Calculated properties

| Compound | Space group | Functional | Cell volume V [Å³] | Number of atoms in the cell | Volume per atom [Å³] |
|---|---|---|---|---|---|
| TiZnNi6 | Cmmm, #65 | DFT-r2SCAN | 179.7 | 16 | 11.23 |